Q: What does MEAM (force field) give for MnFe4Ni3 in C2?
A: The conventional cell volume is 186.5 Å³, the number of formula units Z is 2 and the volume per atom is 11.66 Å³.

Task: estimate the DFT-r2SCAN result for MnP-type RuAs.
Answer: unit cell volume 121.7 Å³ and number of atoms in the cell 8

Task: estimate the HISS+SOC result for L12 TiPt3.
Answer: cell volume 59.04 Å³ and number of formula units Z 1

Q: What does DFT (LDA) give for NaTlI2 in I4/mcm?
A: The volume of the conventional unit cell is 517.1 Å³ and the number of atoms in the cell is 16.

Task: estimate the DFT-r2SCAN result for Ho2Ta2C3 in C2/m.
Answer: unit cell volume 214.1 Å³, number of atoms in the cell 14 and volume per atom 15.29 Å³

Task: estimate the CHGNet 0.3.0 (machine-learned potential) result for TaNb6WC4 in P3m1.
Answer: cell volume V 168.4 Å³ and number of atoms in the cell 12

Task: estimate the DFT-PBE result for TiSiC2 in P63mc.
Answer: conventional cell volume (8 atoms) 94.48 Å³

Q: What does DFT (LDA) give for ZnS in P63/mmc?
A: The unit-cell volume (Z = 2) is 62.89 Å³.

Task: estimate the DFT-r2SCAN result for ErSF in P4/nmm (remark: not the ground state).
Answer: volume of the unit cell (6 atoms) 95.96 Å³ and volume per atom 15.99 Å³

Task: estimate the SevenNet-l3i5+D3(BJ) (machine-learned potential) result for BiInO3 in Pmc21.
Answer: unit cell volume (Z = 2) 154.3 Å³

Task: estimate the HISS result for C15 HfW2 in Fd-3m.
Answer: unit cell volume 434.5 Å³ and number of atoms in the cell 24

Task: estimate the DFT-r2SCAN result for RbAu2TaTe4 in P2.
Answer: unit cell volume 296.8 Å³ and number of atoms in the cell 8

Q: What does r²SCAN+rVV10 give for zircon-type LuPO4?
A: The conventional cell volume is 272.4 Å³ and the number of formula units Z is 4.

Q: What does DFT-PBEsol give for CsB2NbO6 in R-3m?
A: The volume of the unit cell (hexagonal axes, Z = 3) is 423.4 Å³.

Q: What does PET-OMAD-S (machine-learned potential) give for rocksalt ZrN?
A: The volume of the unit cell is 94.23 Å³ and the number of formula units Z is 4.

Q: What does r²SCAN+rVV10 give for SrCa2MgSi2 in Pmc21?
A: The volume of the conventional unit cell (Z = 2) is 313.6 Å³.

Task: estimate the DFT-r2SCAN result for Y4GaAu3 in Cm.
Answer: cell volume (16 atoms) 380.8 Å³

Task: estimate the r²SCAN+rVV10 result for BiFeInTe4 in Pc.
Answer: unit cell volume 940.2 Å³ and number of formula units Z 4

Q: What does r²SCAN+D3(BJ)-ATM give for CsAlSe2 in Ama2?
A: The cell volume V is 600.3 Å³ and the number of atoms in the cell is 16.

Q: What does DFT-PBE give for BaCoIO6 in P312?
A: The volume of the unit cell (9 atoms) is 132.9 Å³ and the volume per atom is 14.77 Å³.

Q: What does SOGGA11 give for Y2Se3 in Fddd?
A: The cell volume is 2407 Å³ and the number of atoms in the cell is 80.

Task: estimate the DFT-PBEsol result for K2TaSbO6 in P4/mmm.
Answer: volume of the conventional unit cell 126.3 Å³ and number of formula units Z 1

Q: What does SevenNet-l3i5 (machine-learned potential) give for CoFe2Se4 in C2/m?
A: The conventional cell volume (Z = 2) is 231.1 Å³.

Task: estimate the SevenNet-0 (machine-learned potential) result for In4GaAs4Bi in R3m.
Answer: unit-cell volume (hexagonal axes) 910.6 Å³, number of atoms in the cell 30 and volume per atom 30.35 Å³